First-principles data

La6MgIn [P4/mmm, tetragonal] was studied in DFT-r2SCAN, where its energy above the convex hull equals 94 meV/atom, its E_coh equals 3.60 eV atom⁻¹, its density of states at the Fermi level equals 1.20 per eV per atom, its γ_bare equals 22.72 mJ/(mol K²) and its mass per unit volume equals 6.04 g cm⁻³.
Within DFT-r2SCAN, Y6CoIr [Pmc21, orthorhombic] is found to have an energy above the convex hull of 18 meV/atom, an E_coh of 4.88 eV atom⁻¹, a density of states at the Fermi level of 0.96 per eV per atom, a γ_bare of 18.16 mJ/(mol K²), a mass per unit volume of 6.07 g cm⁻³ and a formation enthalpy with spin-orbit coupling of -0.308 eV atom⁻¹.
Ca3Pd2Zn4 [C2/m] was studied in DFT-r2SCAN, where its energy above the convex hull equals 62 meV/atom, its E_coh equals 2.73 eV atom⁻¹, its density of states at the Fermi level equals 0.57 per eV per atom, its γ_bare equals 12.15 mJ/(mol K²) and its mass per unit volume equals 5.25 g cm⁻³.
TiNb2Zn [P4/mmm, tetragonal] was studied in DFT-r2SCAN, where its energy above the convex hull equals 62 meV/atom, its E_coh equals 4.82 eV atom⁻¹, its density of states at the Fermi level equals 0.84 per eV per atom, its γ_bare equals 7.92 mJ/(mol K²) and its mass per unit volume equals 7.47 g cm⁻³.
Within DFT-r2SCAN, Sc8Cu2Au [C2/m, monoclinic] is found to have an energy above the convex hull of 118 meV/atom, an E_coh of 4.14 eV atom⁻¹, a density of states at the Fermi level of 0.64 per eV per atom, a γ_bare of 16.6 mJ/(mol K²), a mass per unit volume of 4.89 g cm⁻³ and a formation enthalpy with spin-orbit coupling of -0.197 eV atom⁻¹.
Sc4Au3In [R-3m, rhombohedral] was studied in DFT-r2SCAN, where its energy above the convex hull equals 16 meV/atom, its E_coh equals 4.37 eV atom⁻¹, its density of states at the Fermi level equals 0.62 per eV per atom, its γ_bare equals 11.76 mJ/(mol K²), its mass per unit volume equals 9.16 g cm⁻³ and its formation enthalpy with spin-orbit coupling equals -0.800 eV atom⁻¹.
Within DFT-r2SCAN, Ca5Ga2As [I4/mcm] is found to have an energy above the convex hull of 60 meV/atom, an E_coh of 3.04 eV atom⁻¹, a density of states at the Fermi level of 0.48 per eV per atom, a γ_bare of 9.12 mJ/(mol K²) and a mass per unit volume of 3.12 g cm⁻³.
Within DFT-r2SCAN, ScNi5Si2 [Immm, orthorhombic] is found to have an energy above the convex hull of 75 meV/atom, an E_coh of 5.15 eV atom⁻¹, a density of states at the Fermi level of 0.49 per eV per atom, a γ_bare of 9.20 mJ/(mol K²) and a mass per unit volume of 6.58 g cm⁻³.
Nb6RuZn [I4/mmm, tetragonal] was studied in DFT-r2SCAN, where its energy above the convex hull equals 103 meV/atom, its E_coh equals 5.87 eV atom⁻¹, its density of states at the Fermi level equals 0.73 per eV per atom, its γ_bare equals 13.76 mJ/(mol K²) and its mass per unit volume equals 8.84 g cm⁻³.
BaCuGa [P213, cubic] was studied in DFT-r2SCAN, where its energy above the convex hull equals 0.0 meV/atom, its E_coh equals 3.26 eV atom⁻¹, its density of states at the Fermi level equals 0.24 per eV per atom, its γ_bare equals 1.68 mJ/(mol K²) and its mass per unit volume equals 5.84 g cm⁻³.
Within DFT-r2SCAN, Ti6Ga5Al [C2/m] is found to have an energy above the convex hull of 2 meV/atom, an E_coh of 4.34 eV atom⁻¹, a density of states at the Fermi level of 0.63 per eV per atom, a γ_bare of 17.9 mJ/(mol K²) and a mass per unit volume of 5.91 g cm⁻³.
Within DFT-r2SCAN, Ti8NiSb2 [C2/m, monoclinic] is found to have an energy above the convex hull of 79 meV/atom, an E_coh of 4.61 eV atom⁻¹, a density of states at the Fermi level of 0.82 per eV per atom, a γ_bare of 21.2 mJ/(mol K²), a mass per unit volume of 6.09 g cm⁻³ and a formation enthalpy with spin-orbit coupling of -0.319 eV atom⁻¹.
Y2Rh2Ga [C2/c, monoclinic] was studied in DFT-r2SCAN, where its energy above the convex hull equals 6 meV/atom, its E_coh equals 5.31 eV atom⁻¹, its density of states at the Fermi level equals 0.46 per eV per atom, its γ_bare equals 5.40 mJ/(mol K²) and its mass per unit volume equals 7.54 g cm⁻³.
SrY2Sn9 [P4/mmm] was studied in DFT-r2SCAN, where its energy above the convex hull equals 76 meV/atom, its E_coh equals 3.68 eV atom⁻¹, its density of states at the Fermi level equals 0.53 per eV per atom, its γ_bare equals 14.9 mJ/(mol K²), its mass per unit volume equals 6.91 g cm⁻³ and its formation enthalpy with spin-orbit coupling equals -0.394 eV atom⁻¹.
Sr2Pt4Ga3Bi [P-4m2, tetragonal] was studied in DFT-r2SCAN, where its energy above the convex hull equals 85 meV/atom, its E_coh equals 4.54 eV atom⁻¹, its density of states at the Fermi level equals 0.38 per eV per atom, its γ_bare equals 9.1 mJ/(mol K²), its mass per unit volume equals 10.79 g cm⁻³ and its formation enthalpy with spin-orbit coupling equals -0.782 eV atom⁻¹.
Within r2SCAN+U, CuRh2O4 [Fd-3m, cubic] is found to have an energy above the convex hull of 36 meV/atom, a density of states at the Fermi level of 0.72 per eV per atom, a γ_bare of 11.90 mJ/(mol K²) and a mass per unit volume of 7.13 g cm⁻³.
BaCa2Pt7B2 [R-3m, rhombohedral] was studied in DFT-r2SCAN, where its energy above the convex hull equals 72 meV/atom, its E_coh equals 5.67 eV atom⁻¹, its density of states at the Fermi level equals 0.23 per eV per atom, its γ_bare equals 6.6 mJ/(mol K²), its mass per unit volume equals 12.91 g cm⁻³ and its formation enthalpy with spin-orbit coupling equals -0.775 eV atom⁻¹.
ScMgNiRh [P4mm, tetragonal] was studied in DFT-r2SCAN, where its energy above the convex hull equals 65 meV/atom, its E_coh equals 4.53 eV atom⁻¹, its density of states at the Fermi level equals 0.30 per eV per atom, its γ_bare equals 2.80 mJ/(mol K²) and its mass per unit volume equals 6.32 g cm⁻³.
Mg2AgAl [Cmcm, orthorhombic] was studied in DFT-r2SCAN, where its energy above the convex hull equals 16 meV/atom, its E_coh equals 2.59 eV atom⁻¹, its density of states at the Fermi level equals 0.27 per eV per atom, its γ_bare equals 2.60 mJ/(mol K²) and its mass per unit volume equals 4.03 g cm⁻³.
SrPd3Si2 [C2/m, monoclinic] was studied in DFT-r2SCAN, where its energy above the convex hull equals 40 meV/atom, its E_coh equals 4.65 eV atom⁻¹, its density of states at the Fermi level equals 0.42 per eV per atom, its γ_bare equals 5.94 mJ/(mol K²) and its mass per unit volume equals 7.03 g cm⁻³.
Within DFT-r2SCAN, ScZr3C2Te2 [P3m1, trigonal] is found to have an energy above the convex hull of 95 meV/atom, an E_coh of 6.15 eV atom⁻¹, a density of states at the Fermi level of 0.35 per eV per atom, a γ_bare of 6.64 mJ/(mol K²), a mass per unit volume of 6.82 g cm⁻³ and a formation enthalpy with spin-orbit coupling of -1.036 eV atom⁻¹.
Within DFT-r2SCAN, La5Al2As [I4/mcm, tetragonal] is found to have an energy above the convex hull of 76 meV/atom, an E_coh of 4.34 eV atom⁻¹, a density of states at the Fermi level of 0.88 per eV per atom, a γ_bare of 16.64 mJ/(mol K²) and a mass per unit volume of 5.79 g cm⁻³.
Within DFT-r2SCAN, MnFe2Rh9 [P4/mmm, tetragonal] is found to have an energy above the convex hull of 18 meV/atom, an E_coh of 5.28 eV atom⁻¹, a density of states at the Fermi level of 0.91 per eV per atom, a γ_bare of 25.8 mJ/(mol K²) and a mass per unit volume of 11.16 g cm⁻³.
TiSn2 [Fddd] was studied in DFT-r2SCAN, where its energy above the convex hull equals 42 meV/atom, its E_coh equals 3.95 eV atom⁻¹, its density of states at the Fermi level equals 0.67 per eV per atom, its γ_bare equals 4.77 mJ/(mol K²), its mass per unit volume equals 7.04 g cm⁻³ and its formation enthalpy with spin-orbit coupling equals -0.209 eV atom⁻¹.